First-principles data

DFT (r2SCAN) gives VCrCoIr (space group Pmmm) an ε1 at 633 nm of 0.30 and an imaginary relative permittivity (2nk) at 633 nm of 37. DFT (r2SCAN) predicts that La4RuIn (space group F-43m) (remark: metallic, and in good metals electrons carry most of the heat) has a bulk modulus divided by modulus of rigidity of 2.80, a longitudinal acoustic velocity of 3.26 km s⁻¹, a transverse speed of sound of 1.60 km s⁻¹, an average elastic wave velocity vm of 1.80 km s⁻¹, a Debye characteristic temperature of 173 K and a lower limit of lattice thermal conductivity of 0.37 W/(m·K).